Computed values

CaCo2P2 (P4/nmm) / PBEsol+DMFT at 600 K with a fixed double counting / magnetic ions' share of the states at the poorer edge of the gap by DMFT, taken as 0 if there is no gap or a wide band sets it 0.00 % / electronic heat capacity coefficient by DMFT 14.5 mJ/(mol K²)
Ni2BeSi2 (nickel beryllium silicide) (#164), double counting: fixed, bands: pbesol, kelvin: 600 / PBEsol+DMFT at 600 K with a fixed double counting / magnetic ions' share of the states at the poorer edge of the gap by DMFT, taken as 0 if there is no gap or a wide band sets it 0.00 % / electronic heat capacity coefficient by DMFT 2.5 mJ/(mol K²)